Simulation summary

Compound, Symmetry, Theory, Remark, Result
monoclinic lithium gadolinium double molybdate (LiGdMo2O8), "P2/c, No. 13", r2SCAN, the magnetic order is undecided, total magnetic moment 0.00 μB per formula unit
Sr5Nb4O15, P-3m1, r2SCAN, -, net moment 0.00 μB per formula unit
tetragonal CrFe2Ru, "I4/mmm, No. 139", WC, doubtful; another spin order may be lower, net moment 1.24 μB per formula unit
tetragonal IrNi4, "I4/m, No. 87", r2SCAN, -, net magnetic moment 3.81 μB per formula unit
orthorhombic ferrosoferric oxide (Fe3O4), "Imma, No. 74", r2SCAN, -, net moment per formula unit 4.00 μB
SrPtNi4, P-6m2, LDA, another spin order may be lower, total spin moment 1.01 μB per formula unit
orthorhombic MnCu7Sb4, "Amm2, No. 38", SCAN, another spin order may be lower, magnetic moment 3.55 μB per formula unit
tetragonal Re2Be, "I4/mcm, No. 140", r2SCAN, -, net magnetic moment 0.00 μB per formula unit
tetragonal HfVO4, "I-4m2, No. 119", PBE, another spin order may be lower, magnetic moment 1.00 μB/formula unit
Rb3SbS3, P213, r2SCAN, -, magnetic moment 0.00 μB/formula unit
trigonal manganese disulphide (MnS2), "P-3m1, No. 164", HSE06, other calculations of this phase find no net moment, net moment 3.0 μB/formula unit
cubic trirubidium antimonide, "Fm-3m, No. 225", HSEsol, -, net moment 0.00 μB per formula unit
CuAuCdZn, P4/nmm, r2SCAN, -, magnetic moment 0.00 μB/formula unit
CoCu8, I4/mmm, HSE06, other calculations of this phase find no net moment, total magnetic moment 1.90 μB/formula unit
Cs3BAs2, C2/c, r2SCAN+rVV10, -, total spin moment per formula unit 0.00 μB
monoclinic PbCu2O3, "C2/c, No. 15", r2SCAN+U, -, total magnetic moment 0.00 μB/formula unit